Calculations on Ga2TeSeCl2 (P21) with DFT-r2SCAN yield a magnetic moment per atom of 0.00 μB/atom.
With optB88-vdW, we obtain for Mn4Fe3Ni (P-4m2) a magnetic moment per atom of 0.24 μB/atom.